formula & space group & method & result \\
\hline
LaFeRhGe2 & I-4m2 & DFT (r2SCAN) & plasma energy 1.72 eV; √⟨v_F²⟩ 2.19 ×10⁵ m/s; ρ·λ 39.0 ×10⁻¹⁶ Ω m²; minimum plasma frequency 1.57 eV; maximum plasma frequency 1.98 eV; electrical resistivity times electron mean free path (ρ·λ) for transport along the best axis 28.2 ×10⁻¹⁶ Ω m² \\
La5Si2C2 & Pbam & DFT (r2SCAN) & plasma energy 1.00 eV; √⟨v_F²⟩ 2.61 ×10⁵ m/s; ρ·λ 136 ×10⁻¹⁶ Ω m²; minimum plasma frequency 0.87 eV; maximum plasma frequency 1.07 eV; electrical resistivity times electron mean free path (ρ·λ) for transport along the best axis 121 ×10⁻¹⁶ Ω m² \\
Y2Au2GeSi & P-6m2 & DFT (r2SCAN) & plasma energy 3.09 eV; √⟨v_F²⟩ 4.38 ×10⁵ m/s; ρ·λ 27.4 ×10⁻¹⁶ Ω m²; minimum plasma frequency 2.72 eV; maximum plasma frequency 3.26 eV; electrical resistivity times electron mean free path (ρ·λ) for transport along the best axis 22.8 ×10⁻¹⁶ Ω m² \\
Pr21Fe8C12Bi7 & Fm-3m & DFT (r2SCAN) & plasma energy 0.89 eV; √⟨v_F²⟩ 1.31 ×10⁵ m/s; ρ·λ 86.7 ×10⁻¹⁶ Ω m² \\
UAl2 & Fd-3m & DFT (r2SCAN) & plasma energy 3.79 eV; √⟨v_F²⟩ 3.68 ×10⁵ m/s; ρ·λ 13.3 ×10⁻¹⁶ Ω m² \\
Ag2Ni2RhO6 & C2/m & r2SCAN+U & plasma energy 1.48 eV; √⟨v_F²⟩ 1.80 ×10⁵ m/s; ρ·λ 44.7 ×10⁻¹⁶ Ω m²; minimum plasma frequency 1.21 eV; maximum plasma frequency 1.70 eV; electrical resistivity times electron mean free path (ρ·λ) for transport along the best axis 35.4 ×10⁻¹⁶ Ω m² \\
Y5Ga2Te & I4/mcm & DFT (r2SCAN) & plasma energy 1.73 eV; √⟨v_F²⟩ 2.20 ×10⁵ m/s; ρ·λ 40.5 ×10⁻¹⁶ Ω m²; minimum plasma frequency 1.68 eV; maximum plasma frequency 1.82 eV; electrical resistivity times electron mean free path (ρ·λ) for transport along the best axis 38.7 ×10⁻¹⁶ Ω m² \\
Sr2LaIn3 & Cmmm & DFT (r2SCAN) & plasma energy 3.33 eV; √⟨v_F²⟩ 5.38 ×10⁵ m/s; ρ·λ 25.4 ×10⁻¹⁶ Ω m²; minimum plasma frequency 2.99 eV; maximum plasma frequency 3.49 eV; electrical resistivity times electron mean free path (ρ·λ) for transport along the best axis 21.6 ×10⁻¹⁶ Ω m² \\
Cs5Au2HCl & Cmcm & r2SCAN+rVV10 & plasma energy 1.44 eV; √⟨v_F²⟩ 2.67 ×10⁵ m/s; ρ·λ 67.4 ×10⁻¹⁶ Ω m²; minimum plasma frequency 0.68 eV; maximum plasma frequency 1.82 eV; electrical resistivity times electron mean free path (ρ·λ) for transport along the best axis 44.6 ×10⁻¹⁶ Ω m² \\
Pt2RhAl & Fmmm & DFT (r2SCAN) & plasma energy 3.58 eV; √⟨v_F²⟩ 3.52 ×10⁵ m/s; ρ·λ 14.9 ×10⁻¹⁶ Ω m²; minimum plasma frequency 3.35 eV; maximum plasma frequency 3.92 eV; electrical resistivity times electron mean free path (ρ·λ) for transport along the best axis 13.6 ×10⁻¹⁶ Ω m² \\
MgZr2Ru5B2 & P4/mbm & DFT (r2SCAN) & plasma energy 3.27 eV; √⟨v_F²⟩ 2.70 ×10⁵ m/s; ρ·λ 13.9 ×10⁻¹⁶ Ω m²; minimum plasma frequency 2.40 eV; maximum plasma frequency 4.53 eV; electrical resistivity times electron mean free path (ρ·λ) for transport along the best axis 8.33 ×10⁻¹⁶ Ω m² \\
Ni4GaP & Pmc2_1 & DFT (r2SCAN) & plasma energy 3.18 eV; √⟨v_F²⟩ 3.81 ×10⁵ m/s; ρ·λ 20.0 ×10⁻¹⁶ Ω m²; minimum plasma frequency 2.40 eV; maximum plasma frequency 3.70 eV; electrical resistivity times electron mean free path (ρ·λ) for transport along the best axis 14.7 ×10⁻¹⁶ Ω m² \\
SrYMn2O6 & Pmn2_1 & r2SCAN+U & plasma energy 2.76 eV; √⟨v_F²⟩ 4.85 ×10⁵ m/s; ρ·λ 33.1 ×10⁻¹⁶ Ω m²; minimum plasma frequency 2.43 eV; maximum plasma frequency 2.94 eV; electrical resistivity times electron mean free path (ρ·λ) for transport along the best axis 29.7 ×10⁻¹⁶ Ω m² \\
Nb2VRu5 & Pbam & DFT (r2SCAN) & plasma energy 3.31 eV; √⟨v_F²⟩ 4.10 ×10⁵ m/s; ρ·λ 20.1 ×10⁻¹⁶ Ω m²; minimum plasma frequency 2.75 eV; maximum plasma frequency 3.69 eV; electrical resistivity times electron mean free path (ρ·λ) for transport along the best axis 16.6 ×10⁻¹⁶ Ω m² \\
YPtAl3 & P2_1/m & DFT (r2SCAN) & plasma energy 4.50 eV; √⟨v_F²⟩ 6.39 ×10⁵ m/s; ρ·λ 16.0 ×10⁻¹⁶ Ω m²; minimum plasma frequency 3.10 eV; maximum plasma frequency 5.96 eV; electrical resistivity times electron mean free path (ρ·λ) for transport along the best axis 9.28 ×10⁻¹⁶ Ω m² \\
Tb2Fe2Si2C & C2/m & DFT (r2SCAN) & plasma energy 1.49 eV; √⟨v_F²⟩ 2.07 ×10⁵ m/s; ρ·λ 49.9 ×10⁻¹⁶ Ω m²; minimum plasma frequency 1.22 eV; maximum plasma frequency 1.67 eV; electrical resistivity times electron mean free path (ρ·λ) for transport along the best axis 39.3 ×10⁻¹⁶ Ω m² \\
chromium germanium carbide & R-3m & DFT (r2SCAN) & plasma energy 3.23 eV; √⟨v_F²⟩ 3.00 ×10⁵ m/s; ρ·λ 15.9 ×10⁻¹⁶ Ω m²; minimum plasma frequency 1.10 eV; maximum plasma frequency 3.88 eV; electrical resistivity times electron mean free path (ρ·λ) for transport along the best axis 11.1 ×10⁻¹⁶ Ω m² \\
Zr2IrSi2 & Immm & DFT (r2SCAN) & plasma energy 3.48 eV; √⟨v_F²⟩ 3.77 ×10⁵ m/s; ρ·λ 16.6 ×10⁻¹⁶ Ω m²; minimum plasma frequency 2.73 eV; maximum plasma frequency 4.44 eV; electrical resistivity times electron mean free path (ρ·λ) for transport along the best axis 10.6 ×10⁻¹⁶ Ω m² \\
Ba2Pt4GaSb3 & P-4m2 & DFT (r2SCAN) & plasma energy 4.18 eV; √⟨v_F²⟩ 5.35 ×10⁵ m/s; ρ·λ 16.5 ×10⁻¹⁶ Ω m²; minimum plasma frequency 3.22 eV; maximum plasma frequency 4.59 eV; electrical resistivity times electron mean free path (ρ·λ) for transport along the best axis 13.1 ×10⁻¹⁶ Ω m² \\
Ta2Te3Se & P-6m2 & r2SCAN+rVV10 & plasma energy 2.06 eV; √⟨v_F²⟩ 3.13 ×10⁵ m/s; ρ·λ 38.6 ×10⁻¹⁶ Ω m²; minimum plasma frequency 1.04 eV; maximum plasma frequency 2.41 eV; electrical resistivity times electron mean free path (ρ·λ) for transport along the best axis 27.6 ×10⁻¹⁶ Ω m² \\
La2Ni4PdSb3 & P-4m2 & DFT (r2SCAN) & plasma energy 3.02 eV; √⟨v_F²⟩ 3.21 ×10⁵ m/s; ρ·λ 18.9 ×10⁻¹⁶ Ω m²; minimum plasma frequency 1.69 eV; maximum plasma frequency 3.50 eV; electrical resistivity times electron mean free path (ρ·λ) for transport along the best axis 14.5 ×10⁻¹⁶ Ω m² \\
TiPd5Zn4 & P4/mmm & DFT (r2SCAN) & plasma energy 4.90 eV; √⟨v_F²⟩ 5.99 ×10⁵ m/s; ρ·λ 13.8 ×10⁻¹⁶ Ω m²; minimum plasma frequency 4.81 eV; maximum plasma frequency 5.07 eV; electrical resistivity times electron mean free path (ρ·λ) for transport along the best axis 13.1 ×10⁻¹⁶ Ω m² \\
IrPtZn6 & Fmmm & DFT (r2SCAN) & plasma energy 6.18 eV; √⟨v_F²⟩ 8.07 ×10⁵ m/s; ρ·λ 10.9 ×10⁻¹⁶ Ω m²; minimum plasma frequency 5.15 eV; maximum plasma frequency 6.82 eV; electrical resistivity times electron mean free path (ρ·λ) for transport along the best axis 9.19 ×10⁻¹⁶ Ω m² \\
Mg2Rh4Ga3 & C2/m & DFT (r2SCAN) & plasma energy 4.61 eV; √⟨v_F²⟩ 6.47 ×10⁵ m/s; ρ·λ 15.8 ×10⁻¹⁶ Ω m²; minimum plasma frequency 2.53 eV; maximum plasma frequency 5.63 eV; electrical resistivity times electron mean free path (ρ·λ) for transport along the best axis 11.2 ×10⁻¹⁶ Ω m² \\
V3Mn2 & P4/mmm & DFT (r2SCAN) & plasma energy 3.84 eV; √⟨v_F²⟩ 3.59 ×10⁵ m/s; ρ·λ 13.4 ×10⁻¹⁶ Ω m²; minimum plasma frequency 2.78 eV; maximum plasma frequency 4.28 eV; electrical resistivity times electron mean free path (ρ·λ) for transport along the best axis 10.8 ×10⁻¹⁶ Ω m² \\
YMgZn10 & Pmmm & DFT (r2SCAN) & plasma energy 5.27 eV; √⟨v_F²⟩ 8.33 ×10⁵ m/s; ρ·λ 15.9 ×10⁻¹⁶ Ω m²; minimum plasma frequency 4.32 eV; maximum plasma frequency 6.34 eV; electrical resistivity times electron mean free path (ρ·λ) for transport along the best axis 11.9 ×10⁻¹⁶ Ω m² \\
LaPd4Cu2Al & R-3m & DFT (r2SCAN) & plasma energy 4.68 eV; √⟨v_F²⟩ 5.80 ×10⁵ m/s; ρ·λ 14.2 ×10⁻¹⁶ Ω m²; minimum plasma frequency 4.65 eV; maximum plasma frequency 4.74 eV; electrical resistivity times electron mean free path (ρ·λ) for transport along the best axis 13.9 ×10⁻¹⁶ Ω m² \\
Y2Ni3Al9 & C2/c & DFT (r2SCAN) & plasma energy 1.89 eV; √⟨v_F²⟩ 2.20 ×10⁵ m/s; ρ·λ 33.1 ×10⁻¹⁶ Ω m²; minimum plasma frequency 1.73 eV; maximum plasma frequency 2.09 eV; electrical resistivity times electron mean free path (ρ·λ) for transport along the best axis 28.0 ×10⁻¹⁶ Ω m² \\
Sc2Pd2Ga & Immm & DFT (r2SCAN) & plasma energy 4.27 eV; √⟨v_F²⟩ 4.68 ×10⁵ m/s; ρ·λ 13.5 ×10⁻¹⁶ Ω m²; minimum plasma frequency 2.17 eV; maximum plasma frequency 5.41 eV; electrical resistivity times electron mean free path (ρ·λ) for transport along the best axis 9.82 ×10⁻¹⁶ Ω m² \\
La2Co2AlC & Immm & DFT (r2SCAN) & plasma energy 2.27 eV; √⟨v_F²⟩ 2.54 ×10⁵ m/s; ρ·λ 26.8 ×10⁻¹⁶ Ω m²; minimum plasma frequency 2.07 eV; maximum plasma frequency 2.53 eV; electrical resistivity times electron mean free path (ρ·λ) for transport along the best axis 22.6 ×10⁻¹⁶ Ω m² \\
TiV6Al2 & C2/m & DFT (r2SCAN) & plasma energy 1.49 eV; √⟨v_F²⟩ 1.54 ×10⁵ m/s; ρ·λ 37.4 ×10⁻¹⁶ Ω m²; minimum plasma frequency 1.41 eV; maximum plasma frequency 1.58 eV; electrical resistivity times electron mean free path (ρ·λ) for transport along the best axis 33.4 ×10⁻¹⁶ Ω m² \\
ZrNiPdAl & P63mc & DFT (r2SCAN) & plasma energy 4.44 eV; √⟨v_F²⟩ 4.10 ×10⁵ m/s; ρ·λ 11.1 ×10⁻¹⁶ Ω m²; minimum plasma frequency 3.88 eV; maximum plasma frequency 4.69 eV; electrical resistivity times electron mean free path (ρ·λ) for transport along the best axis 9.93 ×10⁻¹⁶ Ω m² \\